According to r²SCAN, monoclinic Ca2Zn3Ga (#8) has a conventional cell volume of 248.6 Å³ and a number of formula units Z of 2.
According to PET-OMat-S (machine-learned potential), hexagonal Nb4Ag3 (#191) has a conventional cell volume of 126.4 Å³, a number of formula units Z of 1 and a volume per atom of 18.06 Å³.
At the HSE06 level, orthorhombic MgZr3N (#47) shows a conventional cell volume (Z = 1) of 95.07 Å³.
At the MACE-MPA-0 (machine-learned potential) level, BaFeZnF6 (P312) shows a conventional cell volume (Z = 1) of 148.3 Å³ and a volume per atom of 16.48 Å³.
According to r²SCAN, tetragonal TmNiBC (#129) has a conventional cell volume of 92.64 Å³ and a number of atoms in the cell of 8.
At the SevenNet-l3i5 (machine-learned potential) level, orthorhombic platinum monosilicide shows a conventional cell volume (Z = 4) of 123.1 Å³.
At the PET-OMat-S+D3(BJ) (machine-learned potential) level, Ga4TeSe3 (P3m1) shows a conventional cell volume of 205.8 Å³, a number of formula units Z of 1 and a volume per atom of 25.72 Å³.
According to SCAN+rVV10, In3AlN3Sb (P3m1) has a conventional cell volume (8 atoms) of 144.6 Å³.
According to r²SCAN, tetragonal Pb4SSe2Te (#123) has a conventional cell volume of 241.9 Å³ and a number of atoms in the cell of 8.
At the r2SCAN+U level, monoclinic Mn2Tc3O8 (#12) shows a conventional cell volume (26 atoms) of 301.1 Å³.
According to r²SCAN, hexagonal barium zinc germanate (#173) has a conventional cell volume of 666.5 Å³ and a number of atoms in the cell of 42.
According to GGA-PBE, Cu6Cr2O8BrCl (P4mm) has a conventional cell volume of 233.1 Å³, a number of atoms in the cell of 18 and a volume per atom of 12.95 Å³.